HSE06 predicts that tetragonal Sr$_2$CaPd$_3$Bi$_4$ (#115) has a theoretical energy gap of 0.00 eV. HISS predicts that monoclinic Ca$_3$TaO$_4$ (#13) (remark: doubtful: a missing or small moment may come from starting with too little spin, or none) has a theoretical energy gap of 0.00 eV. r2SCAN gives cubic SrPt$_4$Ag (#216) a theoretical energy gap of 0.00 eV. HSE06 gives orthorhombic Ga$_5$PAs$_3$Sb (#44) a theoretical energy gap of 1.16 eV. r2SCAN+SOC gives orthorhombic YPdAl$_2$ (#63) a theoretical energy gap of 0.00 eV. r2SCAN+rVV10 predicts that CaPbMnSe3 (Cmcm) has a theoretical energy gap of 1.84 eV. r2SCAN gives tetragonal Ru$_2$MnSn (#123) a theoretical energy gap of 0.00 eV. TM gives triclinic Cu$_4$Zn$_2$Si$_2$Se$_5$S$_3$ (#1) a theoretical energy gap of 1.01 eV.